First-principles data

crystal & space group & theory & remark & magnetic moment [μB per formula unit] \\
\hline
CrAmO₃ & Pnma & r2SCAN+U & - & 6.0 \\
BiNiO3 & R3 & r2SCAN+U & - & 0.00 \\
NaBiMoReO₈ & I-4 & r2SCAN+U & - & 0.00 \\
L10 NiFe & P4/mmm & optB86b-vdW & - & 3.14 \\
Bi₂ScO₄Br & P4/mmm & r2SCAN meta-GGA & - & 0.00 \\
Co₂AlO₄ & Imma & r2SCAN+U & - & 0.00 \\
cubic chromium nitride & - & B3LYP & in its own antiferromagnetic order & 0.00 \\
Co₂₁Pd₆Au & P4/mmm & DFT (PBE) & another spin order may be lower & 39.26 \\
MnGe₄ & Fmmm & PBEsol+SOC & - & 0.00 \\
Sc₁₁Cu₄In₉ & Cmmm & r2SCAN meta-GGA & the magnetic order is undecided & 0.00 \\
Sc₃N₂S & P6₃/mmc & r2SCAN meta-GGA & - & 0.00 \\
PtPb₃ & Cmcm & r2SCAN meta-GGA & - & 0.00 \\
Co₃BeSi₂ & P-3m1 & DFT (PBE) & - & 1.3 \\
iron(II) oxide & P4₂/mmc & r2SCANh & - & 0.00 \\
κ-Fe₃AlC & Pm-3m & DFT (PBE) & - & 2.98 \\
LaMoO₃ & Pnma & r2SCAN meta-GGA & - & 0.00 \\